Formula	Symmetry	Method	Surface energy in the random phase approximation [J m⁻²]
Be2PN3	Cmc21	RPA on RPBE's orbitals, for r2SCAN's lowest face	1.76